compound, symmetry, theory, result
Sc2MnNi9, "P4/mmm, #123", r2SCAN meta-GGA, bulk resistivity times mean free path along the axis where the product is largest 20.3 ×10⁻¹⁶ Ω m²; current spin polarization 19 %
Ni6AlGe, "P4/mmm, #123", r2SCAN meta-GGA, bulk resistivity times mean free path along the axis where the product is largest 17.8 ×10⁻¹⁶ Ω m²; current spin polarization 4 %
Sc3Sb2Te, P63/mmc, r²SCAN+rVV10, bulk resistivity times mean free path along the axis where the product is largest 162 ×10⁻¹⁶ Ω m²
Sc2HfPd3Ge3, Amm2, r2SCAN meta-GGA, bulk resistivity times mean free path along the axis where the product is largest 32.5 ×10⁻¹⁶ Ω m²
MnCrTe3, "R-3, #148", r²SCAN+rVV10, bulk resistivity times mean free path along the axis where the product is largest 48.4 ×10⁻¹⁶ Ω m²; current spin polarization 84 %
AgAu3Al2, "C2/m, #12", r2SCAN meta-GGA, bulk resistivity times mean free path along the axis where the product is largest 15.9 ×10⁻¹⁶ Ω m²
Sr3Cu2, R-3, r2SCAN meta-GGA, bulk resistivity times mean free path along the axis where the product is largest 36.6 ×10⁻¹⁶ Ω m²
Ca2NiRuGe2, P-4m2, r2SCAN meta-GGA, bulk resistivity times mean free path along the axis where the product is largest 20.4 ×10⁻¹⁶ Ω m²
ZrAuAl, "P-6m2, #187", r2SCAN meta-GGA, bulk resistivity times mean free path along the axis where the product is largest 17.0 ×10⁻¹⁶ Ω m²
V4Ni5, "I4/mmm, #139", r2SCAN meta-GGA, bulk resistivity times mean free path along the axis where the product is largest 16.1 ×10⁻¹⁶ Ω m²
Cu5Ga, "P-62m, #189", r2SCAN meta-GGA, bulk resistivity times mean free path along the axis where the product is largest 9.19 ×10⁻¹⁶ Ω m²
La2MgCo, "C2/m, #12", r2SCAN meta-GGA, bulk resistivity times mean free path along the axis where the product is largest 34.3 ×10⁻¹⁶ Ω m²
Pd7InSb2As2, "I4/mmm, #139", r2SCAN meta-GGA, bulk resistivity times mean free path along the axis where the product is largest 55.8 ×10⁻¹⁶ Ω m²
Mg2GaGe, P21/m, r2SCAN meta-GGA, bulk resistivity times mean free path along the axis where the product is largest 30.2 ×10⁻¹⁶ Ω m²
SrIr2Sn2, I4/mmm, r2SCAN meta-GGA, bulk resistivity times mean free path along the axis where the product is largest 13.7 ×10⁻¹⁶ Ω m²
Sc2Ag2Zn15, R-3m, r2SCAN meta-GGA, bulk resistivity times mean free path along the axis where the product is largest 19.6 ×10⁻¹⁶ Ω m²
CaIn, "Cmmm, #65", r2SCAN meta-GGA, bulk resistivity times mean free path along the axis where the product is largest 39.3 ×10⁻¹⁶ Ω m²
Y12Co5Te, "Immm, #71", r2SCAN meta-GGA, bulk resistivity times mean free path along the axis where the product is largest 93.2 ×10⁻¹⁶ Ω m²; current spin polarization 3 %
Y3Zr4, "P63/m, #176", r2SCAN meta-GGA, bulk resistivity times mean free path along the axis where the product is largest 26.4 ×10⁻¹⁶ Ω m²
SrLa2Au3, "P4/mmm, #123", r2SCAN meta-GGA, bulk resistivity times mean free path along the axis where the product is largest 22.5 ×10⁻¹⁶ Ω m²
Ca3Pd2Ag2, Cmmm, r2SCAN meta-GGA, bulk resistivity times mean free path along the axis where the product is largest 20.5 ×10⁻¹⁶ Ω m²
Ni5Pt6Sb, "Immm, #71", r2SCAN meta-GGA, bulk resistivity times mean free path along the axis where the product is largest 14.2 ×10⁻¹⁶ Ω m²; current spin polarization 62 %
Y2MnSi2, "C2/m, #12", r2SCAN meta-GGA, bulk resistivity times mean free path along the axis where the product is largest 330 ×10⁻¹⁶ Ω m²
HT-TiPtGe, Pnma, r2SCAN meta-GGA, bulk resistivity times mean free path along the axis where the product is largest 174 ×10⁻¹⁶ Ω m²